formula; space group; theory; vibrational entropy (50 K) [J/(mol K)]; vibrational entropy (100 K) [J/(mol K)]; vibrational entropy (200 K) [J/(mol K)]; vibrational entropy (298 K) [J/(mol K)]; vibrational entropy (600 K) [J/(mol K)]; vibrational entropy (1000 K) [J/(mol K)]
Ga2Te5; Cmc2_1, #36; r²SCAN+rVV10; 58.8; 137.2; 242.2; 308.7; 428.4; 517.3